Calculated properties

Rh2P(110)/MgAl2O4(110) junction
functional: r2SCAN+rVV10
remark: this method failed a lab check: work of separation
work of separation per unit area: 1.17 J/m2

Pbam Ru5Si3(010) on P-4m2 Si3Ge(112) [diamond structure (110)]
functional: r2SCAN+rVV10
remark: this method failed a lab check: work of separation
work of separation per unit area: 3.83 J/m2

K2Se3(110)/PbSe(111) junction
functional: r2SCAN+rVV10
work of separation per unit area: 0.42 J/m2
shortest nearest-neighbour distance across the interface: 3.18 Å
interface dipole (ID): -0.32 eV

PbZrO3(001)/CaSe(100) junction
functional: r2SCAN+rVV10
work of separation per unit area: 1.43 J/m2
shortest nearest-neighbour distance across the interface: 2.51 Å
interface dipole (ID): -0.972 eV

InTaO4(110)/Y2O3(110) junction
functional: r2SCAN+rVV10
work of separation per unit area: 2.70 J/m2
shortest nearest-neighbour distance across the interface: 1.97 Å
interface dipole (ID): 2.09 eV

NiSi2(110)/NiAs(10-11) junction
functional: r2SCAN+rVV10
work of separation per unit area: 2.36 J/m2
shortest nearest-neighbour distance across the interface: 2.14 Å
interfacial contact potential: 0.09 eV

NbAs2(20-1)/Zr(10-10) junction
functional: r2SCAN+rVV10
work of separation per unit area: 3.67 J/m2
shortest nearest-neighbour distance across the interface: 2.57 Å
interfacial contact potential: 1.26 eV

Bi2Se3(0001)/ε-GaSe(0001) junction
functional: r2SCAN+rVV10
work of separation per unit area: 0.21 J/m2
shortest nearest-neighbour distance across the interface: 3.52 Å
interface dipole (ID): 0.19 eV

TaIrTe4(001)/tetragonal BaTiO3(100) junction
functional: r2SCAN+rVV10
remark: this method failed a lab check: work of separation
work of separation per unit area: 0.45 J/m2

Ti2AlN(0001)/TeO3(01-12) junction
functional: r2SCAN+rVV10
remark: this method failed a lab check: work of separation
work of separation per unit area: 10.18 J/m2

TiSe(10-10)/MoP(10-10) junction
functional: r2SCAN+rVV10
work of separation per unit area: 1.18 J/m2
shortest nearest-neighbour distance across the interface: 2.30 Å
interfacial contact potential: -1.47 eV

SrS(100)/ZrS3(001) junction
functional: r2SCAN+rVV10
work of separation per unit area: 0.321 J/m2
shortest nearest-neighbour distance across the interface: 3.29 Å
interface dipole (ID): -0.288 eV

I-42d MgGeAs2(100) on F-43m GaAs(100), fit 2
functional: r2SCAN+rVV10
work of separation per unit interface area: 1.99 J/m2
smallest atom-to-atom distance between the two slabs: 2.41 Å
interfacial dipole step Δ_dip: -0.65 eV

Ca5P3O12F(11-20)/TiO2(110) (P4_2/mnm) junction, fit 2
functional: r2SCAN+rVV10
work of separation per unit area: 0.748 J/m2
shortest nearest-neighbour distance across the interface: 1.84 Å
interface dipole (ID): -1.26 eV

P-6m2 MoC(10-10) on Im-3m W(100)
functional: r2SCAN+rVV10
work of separation per unit area: 6.01 J/m2
shortest nearest-neighbour distance across the interface: 2.01 Å
interfacial contact potential: 1.03 eV

I4/mmm MoSi2(001) on I41/amd YSi2(001)
functional: r2SCAN+rVV10
work of separation per unit area: 2.40 J/m2
shortest nearest-neighbour distance across the interface: 2.24 Å
interfacial contact potential: 0.113 eV